Calculated properties

When NaHCl2 (space group Pnnm, orthorhombic) is calculated with DFT-r2SCAN, the conventional cell volume (8 atoms) is 165.8 Å³.